Simulation summary

formula, space group, theory, result
BaSrPdSi3, Fmmm, r2SCAN, magnitude of the Sr quadrupole coupling constant 23.5 MHz; highest Sr NQR frequency 3.92 MHz; principal component of the electric field gradient at the palladium site 16.6 ×10²¹ V/m²; EFG asymmetry parameter η at the Pd site 0.06; magnitude of the Pd quadrupole coupling constant 266 MHz; highest Pd NQR frequency 79.6 MHz
NiCu, Pmmn, r2SCAN, magnitude of the Cu quadrupole coupling constant 2.18 MHz; highest Cu NQR frequency 1.09 MHz
HfZr3, P63/mmc, r2SCAN, magnitude of the Zr quadrupole coupling constant 20.0 MHz; highest Zr NQR frequency 5.96 MHz
HfCoSi, Cmcm, r2SCAN, magnitude of the Co quadrupole coupling constant 32.4 MHz; highest Co NQR frequency 6.89 MHz; principal component of the electric field gradient at the silicon site 1.67 ×10²¹ V/m²; EFG asymmetry parameter η at the Si site 0.57
ZnPt2O6, #162, r2SCAN, magnitude of the O quadrupole coupling constant 6.21 MHz; highest O NQR frequency 1.83 MHz
C8H2Br4S2, C2/c, r2SCAN+rVV10, magnitude of the S quadrupole coupling constant 30.1 MHz; highest S NQR frequency 16.1 MHz
CuNi(CN)4 (copper(II) tetracyanonickelate), #63, r2SCAN+rVV10, magnitude of the Ni quadrupole coupling constant 26.1 MHz; highest Ni NQR frequency 13.2 MHz
ScTiIr2, #123, r2SCAN, magnitude of the Ti quadrupole coupling constant 0.600 MHz; highest Ti NQR frequency 0.128 MHz
RbNaTl2I4, #10, r2SCAN+rVV10, magnitude of the Na quadrupole coupling constant 0.217 MHz; highest Na NQR frequency 0.113 MHz
La2Ni2SbP, #187, r2SCAN, magnitude of the Sb quadrupole coupling constant 13.9 MHz; highest Sb NQR frequency 4.18 MHz; principal component of the electric field gradient at the phosphorus site -3.64 ×10²¹ V/m²; EFG asymmetry parameter η at the P site 0.00
LaNiIn3, #62, r2SCAN, magnitude of the Ni quadrupole coupling constant 5.38 MHz; highest Ni NQR frequency 2.81 MHz
CsIF4, #140, r2SCAN, magnitude of the I quadrupole coupling constant 3731 MHz; highest I NQR frequency 1119 MHz; principal component of the electric field gradient at the fluorine site 15.0 ×10²¹ V/m²; EFG asymmetry parameter η at the F site 0.25
inverse weberite MnGaF5·2H2O, -, r2SCAN+U, magnitude of the Ga quadrupole coupling constant 18.5 MHz; highest Ga NQR frequency 9.29 MHz; principal component of the electric field gradient at the oxygen site -15.8 ×10²¹ V/m²; EFG asymmetry parameter η at the O site 0.61; magnitude of the O quadrupole coupling constant 9.79 MHz; highest O NQR frequency 2.76 MHz
CaTaGe3, P63/mmc, r2SCAN, magnitude of the Ta quadrupole coupling constant 1580 MHz; highest Ta NQR frequency 339 MHz; principal component of the electric field gradient at the germanium site 4.61 ×10²¹ V/m²; EFG asymmetry parameter η at the Ge site 0.41; magnitude of the Ge quadrupole coupling constant 21.8 MHz; highest Ge NQR frequency 3.59 MHz
KZnScS3, #63, r2SCAN, magnitude of the Zn quadrupole coupling constant 10.1 MHz; highest Zn NQR frequency 3.02 MHz; principal component of the electric field gradient at the scandium site 2.59 ×10²¹ V/m²; EFG asymmetry parameter η at the Sc site 0.21; magnitude of the Sc quadrupole coupling constant 13.8 MHz; highest Sc NQR frequency 2.94 MHz
RbBiBe2Cl8, #148, r2SCAN+rVV10, magnitude of the Bi quadrupole coupling constant 10.5 MHz; highest Bi NQR frequency 1.76 MHz; principal component of the electric field gradient at the beryllium site -0.40 ×10²¹ V/m²; EFG asymmetry parameter η at the Be site 0.00; magnitude of the Be quadrupole coupling constant 0.514 MHz; highest Be NQR frequency 0.257 MHz